Simulation summary

Formula & Space group & Functional & Result \\
\hline
tetragonal zircon bismuth orthovanadate & I4$_1$/amd, #141 & r²SCAN+U & volume of the conventional unit cell 343.7 Å³; number of formula units Z 4 \\
VMnRuSi & F$\bar{4}$3m, #216 & r²SCAN & volume of the conventional unit cell (Z = 4) 191.4 Å³; volume per atom 11.96 Å³ \\
Ba$_2$LaCuSe$_4$ & Cmc2$_1$, #36 & r²SCAN+rVV10 & unit cell volume (32 atoms) 957.4 Å³ \\
HfZrSb & C2/c, #15 & HSE03 & cell volume V (Z = 8) 532.8 Å³ \\